According to r2SCAN+SOC, BaSrAu3Pb4As (Pmm2) has a unit cell volume of 283.6 Å³ and a number of atoms in the cell of 10.

At the PET-MAD-S 1.6 (machine-learned potential) level, Hf2Sn (I4/mcm) shows a unit cell volume of 264.0 Å³, a number of atoms in the cell of 12 and a volume per atom of 22.00 Å³.

According to DFT (PBEsol), FeCu9Zn2 (P4/mmm) has a cell volume (Z = 1) of 141.0 Å³.

According to MACE-MPA-0 (machine-learned potential), PtCoGeSi (Pmn2_1) has a conventional cell volume (Z = 2) of 114.3 Å³.

According to r2SCAN meta-GGA, Mn3Ge5 (P-4n2) has a conventional cell volume of 481.6 Å³ and a number of atoms in the cell of 32.

According to DFT (PBEsol), zinc-blende GaBi (F-43m) has a unit cell volume of 254.0 Å³, a number of formula units Z of 4 and a volume per atom of 31.75 Å³.

According to HSE06 hybrid DFT, Ta3Ni (Pm-3n) has a volume of the conventional unit cell (Z = 2) of 130.1 Å³.

According to r2SCAN+D3(BJ)-ATM, MgZn4Se5 (I-4) has a volume of the conventional unit cell of 462.8 Å³, a number of formula units Z of 2 and a volume per atom of 23.14 Å³.

At the r2SCAN meta-GGA level, LaRh5SnP2 (P4/mmm) shows a cell volume V (Z = 1) of 165.3 Å³ and a volume per atom of 18.37 Å³.

According to r2SCAN meta-GGA, CeMo4O13 (Cmm2) has a unit-cell volume (Z = 2) of 457.6 Å³ and a volume per atom of 12.71 Å³.

At the DFT (PBEsol) level, Ca2Rh3Mg (R-3m) shows a cell volume (hexagonal axes) of 326.9 Å³, a number of atoms in the cell of 18 and a volume per atom of 18.16 Å³.

At the DFT-LDA level, Cd2Sn2BiAs3 (C2) shows a cell volume of 465.8 Å³, a number of atoms in the cell of 16 and a volume per atom of 29.11 Å³.

At the r2SCAN meta-GGA level, Pt2OsS6 (C2/m) shows a volume of the conventional unit cell (18 atoms) of 316.4 Å³.

At the r2SCAN meta-GGA level, Ba3ZrHf2O9 (P4/mmm) shows a volume of the unit cell (15 atoms) of 218.7 Å³.

According to rev-vdW-DF2, TiSnS2Te2 (P-3m1) (remark: doubtful: it relaxed to a cell whose proportions differ from the given one's by over 8%) has a volume of the unit cell (6 atoms) of 146.3 Å³ and a volume per atom of 24.38 Å³.

According to PET-MAD-S 1.6 (machine-learned potential), zinc-blende gallium phosphide (F-43m) has a cell volume V (8 atoms) of 161.8 Å³.

According to HSE06 hybrid DFT, NaAgGeF6 (Pnn2) has a cell volume V (Z = 2) of 295.0 Å³.

According to PET-OMat-S (machine-learned potential), RuPt (Pmn21) has a unit cell volume of 117.8 Å³, a number of atoms in the cell of 8 and a volume per atom of 14.72 Å³.

At the DFT-LDA level, ZrPdGe2 (P4/nmm) shows a unit cell volume of 131.7 Å³ and a number of atoms in the cell of 8.

According to r2SCAN meta-GGA, marcasite-type OsAs2 has a conventional cell volume of 102.4 Å³ and a number of formula units Z of 2.

At the r2SCAN+D3 level, orthorhombic bismuth selenide shows a cell volume V (20 atoms) of 568.8 Å³ and a volume per atom of 28.44 Å³.

At the mBEEF level, CsPbBr3 (R-3c) shows a conventional cell volume (hexagonal axes) of 1251 Å³ and a number of formula units Z of 6.

According to DFT (PBEsol), TiNbGaC (P-6m2) has a volume of the unit cell of 109.4 Å³ and a number of atoms in the cell of 8.

According to PET-OMat-S (machine-learned potential), Cs2Li2SSe (P4mm) has a cell volume of 170.8 Å³ and a number of formula units Z of 1.

According to DFT (PBEsol), CsLaSTe (R3m) has a volume of the conventional unit cell (hexagonal axes, 12 atoms) of 434.0 Å³.

According to DFT-LDA, USiS (P4/nmm) has a unit cell volume of 105.8 Å³, a number of atoms in the cell of 6 and a volume per atom of 17.64 Å³.

According to PET-MAD-S 1.6+D3(BJ) (machine-learned potential), 2H-SnS2 (P-3m1) has a conventional cell volume of 68.65 Å³, a number of formula units Z of 1 and a volume per atom of 22.88 Å³.

According to HSE06 hybrid DFT, Cs2LiScCl6 (Fm-3m) has a volume of the conventional unit cell of 1106 Å³ and a number of formula units Z of 4.

At the GFN1-xTB (tight binding) level, GeSi4C5 (Cm) shows a conventional cell volume of 229.2 Å³ and a number of formula units Z of 2.

According to r2SCAN meta-GGA, VFe4Pt (F-43m) has a unit cell volume (Z = 4) of 307.2 Å³.

According to r2SCAN meta-GGA, W2IrB2 (Pnnm) has a volume of the conventional unit cell (Z = 4) of 224.8 Å³.

At the DFT (PBE) level, Ti3NbN4 (P4/mmm) shows a volume of the unit cell of 79.45 Å³ and a number of atoms in the cell of 8.